Q: What does LDA give for In2SbAs (space group P-4m2)?
A: The unit cell volume (4 atoms) is 122.1 Å³ and the volume per atom is 30.53 Å³.

Q: What does PET-OMat-S (machine-learned potential) give for RbGe2AsBr2 (space group P-6m2)?
A: The unit cell volume (6 atoms) is 176.1 Å³ and the volume per atom is 29.34 Å³.

Q: What does LDA give for SnBiSbTe4 (space group R3m)?
A: The unit cell volume (hexagonal axes, 21 atoms) is 667.3 Å³ and the volume per atom is 31.78 Å³.

Q: What does r2SCAN give for SrAu6Ge (space group R-3m)?
A: The volume of the conventional unit cell (hexagonal axes) is 529.6 Å³, the number of atoms in the cell is 24 and the volume per atom is 22.07 Å³.

Task: estimate the r2SCAN result for MgZnHgO3 (space group P2/m).
Answer: unit-cell volume 142.9 Å³ and number of formula units Z 2

Task: estimate the PBEsol result for SrGe2Bi (space group P4/mmm).
Answer: unit cell volume (4 atoms) 98.76 Å³

Task: estimate the PET-MAD-S 1.6 (machine-learned potential) result for GeSi3 (space group R-3).
Answer: unit cell volume (hexagonal axes) 455.0 Å³ and number of formula units Z 6

Task: estimate the r2SCAN result for RbLiCrO4 (space group P31c).
Answer: unit cell volume (Z = 2) 229.0 Å³

Q: What does r2SCAN give for CdPtF6 (space group R-3)?
A: The volume of the conventional unit cell (hexagonal axes) is 331.0 Å³ and the number of formula units Z is 3.

Q: What does PBEsol give for RaS2 (space group C2/c)?
A: The volume of the conventional unit cell (Z = 4) is 365.7 Å³ and the volume per atom is 30.48 Å³.

Task: estimate the r2SCAN result for Mo3Ru5 (space group P-6m2).
Answer: conventional cell volume (Z = 1) 114.2 Å³ and volume per atom 14.27 Å³

Task: estimate the PBE result for SrCaSb4O12 (space group P-31m).
Answer: unit-cell volume 270.2 Å³ and number of atoms in the cell 18

Task: estimate the r2SCAN+SOC result for beta-ThSi2.
Answer: cell volume V 61.12 Å³ and number of formula units Z 1

Task: estimate the LDA result for Cd2Hg2ZnSe5 (space group Imm2).
Answer: unit cell volume 518.3 Å³ and number of formula units Z 2

Q: What does r2SCAN give for SrHfO3 (space group Cmcm)?
A: The cell volume V (20 atoms) is 269.6 Å³.

Task: estimate the r2SCAN result for HfTiCu (space group P4/mmm).
Answer: conventional cell volume (Z = 2) 101.2 Å³